Simulation summary

With a learned potential, quasi-harmonic to first order, on a structure that the potential relaxed and DFT didn't, we obtain for La₄NiGa₆Al₆ (Im3̄m, #229) a linear thermal expansion coefficient α_c at 300 K calculated with a machine learning interatomic potential of 14.6 10⁻⁶/K.